Computed values

Crystal	Symmetry	Case	Functional	Remark	Result
Ca2MgZn6	P-3m1	-	r2SCAN	-	electrons per atom (filled shells, Zn 3d) 10; band centre from the Fermi level (filled shells, Zn 3d) -7.49 eV
Sr₂YRhO₆	Fm3̄m	-	r2SCAN	-	site moments (Rh) 0.95 μB; site moments (O) 0.12 μB
Cs₂Li₂SnBr₆	C2/m	-	r2SCAN+rVV10	-	volume 36 Å³/atom
Sr₂AgIn₄Ga₃	P4̄m2	-	r2SCAN	-	wavelength (dip in reflectance) 470 nm; reflectance (dip in reflectance) 58 %
Li₂Ba₂SbAs	P6̄m2	H interstitial	r2SCAN+rVV10 with HSE06 band edges	-	transition level above valence band (+1/-1) 0.40 eV; transition level below conduction band (+1/-1) 0.94 eV
CoRh6Pt	C2/m	-	r2SCAN	-	magnetic moment 0.0 μB/atom
W₃Mo	C2/m	neutral W vacancy (site 2 of 3), 32-atom cell, Mo-rich	r2SCAN+D3(BJ)-ATM	doubtful	formation energy 3.6 eV
TaW₄Cr	P4/mmm	-	r2SCAN	-	interband ε2 (0.5 eV) 30; interband ε2 (0.75 eV) 28; interband ε2 (1 eV) 37; interband ε2 (1.25 eV) 39; interband ε2 (1.5 eV) 36; interband ε2 (2 eV) 24